When the H interstitial (Hᵢ) in Mg₃Te₂Se in Cc (optimal growth conditions for forming the defect) is calculated with r²SCAN+rVV10 with HSE06 band edges, the midgap formation energy is 1.85 eV.
When a Se vacancy (V_Se) in Cu₂CdGeSe₃S in Cm (Wyckoff position 2a at (0.63, 0, 0.21), chemical potentials most favourable to the defect) is calculated with r²SCAN with HSE06 band edges (remark: further charges may be stable), the midgap formation energy is 1.62 eV.
We ran r²SCAN+rVV10 with HSE06 band edges on a F-on-Se substitution (F_Se) in W₃Te₂Se₄ in P-6m2 (2g (0, 0, 0.41), in the defect's most favourable growth limit) and found that its midgap formation energy is 2.09 eV.
We ran r²SCAN with HSE06 band edges on O vacancy in Rb2Li2SiO4 in P-1 (site 2i at 0.23 0.21 0.9, in the growth that favours it most) (remark: further charges may be stable) and found that its midgap formation energy is 0.90 eV.
When Se on the S site (Se_S) in MoSeS in P-6m2 (optimal growth conditions for forming the defect) is calculated with r²SCAN+rVV10 with HSE06 band edges, the midgap formation energy is -0.07 eV.
We ran r²SCAN with HSE06 band edges on the H interstitial (Hᵢ) in AgAsTeO₆ in P-31c (μi fixed by the host's decomposition phases) (remark: further charges may be stable) and found that its midgap formation energy is 0.76 eV.
We ran r²SCAN with HSE06 band edges on P on the Ga site (P_Ga) in ordered GaSb₀.₅P₀.₅ in I-42d (optimal growth conditions for forming the defect) and found that its midgap formation energy is 2.64 eV.
We ran r²SCAN with HSE06 band edges on As vacancy in MgAs4 in P41212 (site 8b at 0.02 0.9 0.13, in the growth that favours it most) (remark: further charges may be stable) and found that its midgap formation energy is 1.34 eV.
When F on O's site in Bi25GaO39 in P1 (site 1a at 0.97 0.59 0.1, in the growth that favours it most) is calculated with r²SCAN with HSE06 band edges, the midgap formation energy is -0.22 eV.
When a Sn-on-Bi substitution (Sn_Bi) in CaAgBi in P6₃mc (optimal growth conditions for forming the defect) is calculated with r²SCAN+rVV10 with HSE06 band edges (remark: Its formation energy is below zero at every Fermi level, so either the crystal takes up this defect in bulk, or a competing phase that would limit it isn't listed), the midgap formation energy is -0.30 eV.
We ran r²SCAN with HSE06 band edges on a C-on-O substitution (C_O) in K₆Si₂O₇ in P2₁/c (Wyckoff position 2a at (0, 0, 0), chemical potentials most favourable to the defect) and found that its midgap formation energy is 3.20 eV.
When Se on the Ga site (Se_Ga) in β-Ga₂Se₃ (Wyckoff position 4a at (0.03, 0.25, 0.5), chemical potentials most favourable to the defect) is calculated with r²SCAN with HSE06 band edges, the midgap formation energy is 1.02 eV.
We ran r²SCAN with HSE06 band edges on a Mg-on-La substitution (Mg_La) in La₂ScAlO₆ in P2₁/c (optimal growth conditions for forming the defect) and found that its midgap formation energy is 0.69 eV.
We ran r²SCAN with HSE06 band edges on neodymium incorporated on the lead sublattice in Pb2NbO2(SeO3)2Cl in P2_1 (site 2a at 0.31 0.45 0.52, in the growth that favours it most) (remark: further charges may be stable) and found that its midgap formation energy is 0.15 eV.
When a Cl-on-O substitution (Cl_O) in antipolar orthorhombic ZrO₂ (8c site at fractional coordinates (0.13, 0.71, 0.37), growth optimized for forming this defect) is calculated with r²SCAN with HSE06 band edges (remark: further charges may be stable), the midgap formation energy is 0.61 eV.
We ran r²SCAN+rVV10 with HSE06 band edges on a Mg-on-Tm substitution (Mg_Tm) in CsTmS₂ in R-3m (optimal growth conditions for forming the defect) and found that its midgap formation energy is 0.52 eV.
We ran r²SCAN with HSE06 band edges on a C-on-N substitution (C_N) in 4H-AlN in P6₃mc (Wyckoff position 2a at (0, 0, 0.31), chemical potentials most favourable to the defect) and found that its midgap formation energy is 1.52 eV.
When a Mg-on-La substitution (Mg_La) in La₄Si₂O₇Se₃ in I4₁/amd (Wyckoff site 16h, x = 0, y = 0.01, z = 0.33, growth conditions giving the lowest defect formation energy) is calculated with r²SCAN with HSE06 band edges, the midgap formation energy is 0.86 eV.
We ran r²SCAN with HSE06 band edges on a Tb-on-Ho substitution (Tb_Ho) in M-HoTaO₄ (optimal growth conditions for forming the defect) and found that its midgap formation energy is -0.03 eV.
When a F-on-Se substitution (F_Se) in stannite Cu₂CdSnSe₄ (optimal growth conditions for forming the defect) is calculated with r²SCAN with HSE06 band edges (remark: further charges may be stable), the midgap formation energy is 1.04 eV.
We ran r²SCAN with HSE06 band edges on F on O's site in Ba2PtZrO6 in Fm-3m (in the growth that favours it most) and found that its midgap formation energy is 1.45 eV.
We ran r²SCAN with HSE06 band edges on Nd on Ca's site in gamma-Ca2SiO4 in Pnma (site 4c at 0.22 0.25 0.49, in the growth that favours it most) (remark: further charges may be stable) and found that its midgap formation energy is -1.06 eV.
We ran r²SCAN+rVV10 with HSE06 band edges on the H interstitial (Hᵢ) in Ag₂InGaTe₄ in I-4 (optimal growth conditions for forming the defect) and found that its midgap formation energy is 1.76 eV.
When the H interstitial (Hᵢ) in RbYO₂ in R-3m (optimal growth conditions for forming the defect) is calculated with r²SCAN with HSE06 band edges, the midgap formation energy is 1.09 eV.
When Se vacancy in YBO2Se in Cmc21 (in the growth that favours it most) is calculated with r²SCAN with HSE06 band edges (remark: further charges may be stable), the midgap formation energy is 3.34 eV.
We ran r²SCAN with HSE06 band edges on a N-on-S substitution (N_S) in ordered ZnSe₀.₅S₀.₅ in P-4m2 (optimal growth conditions for forming the defect) and found that its midgap formation energy is 1.62 eV.
When Al on Ga's site in GaAlTe3 in Cc (in the growth that favours it most) is calculated with r²SCAN+rVV10 with HSE06 band edges, the midgap formation energy is 0.00 eV.
When a La-on-Ca substitution (La_Ca) in Ba₂CaBi₂ in Cmc2₁ (optimal growth conditions for forming the defect) is calculated with r²SCAN+rVV10 with HSE06 band edges, the midgap formation energy is 0.72 eV.
When an Al-on-Zn substitution (Al_Zn) in ZnTaO₃F in P-1 (optimal growth conditions for forming the defect) is calculated with r²SCAN with HSE06 band edges (remark: further charges may be stable), the midgap formation energy is 0.13 eV.
When the H interstitial (Hᵢ) in ZnAlAsS in R3m (optimal growth conditions for forming the defect) is calculated with r²SCAN with HSE06 band edges, the midgap formation energy is 2.17 eV.
We ran r²SCAN+rVV10 with HSE06 band edges on Te on Sb's site in wurtzite GaSb in P63mc (in the growth that favours it most) and found that its midgap formation energy is 0.63 eV.
We ran r²SCAN+rVV10 with HSE06 band edges on Br on As's site in zinc-blende InAs in F-43m (in the growth that favours it most) and found that its midgap formation energy is 0.42 eV.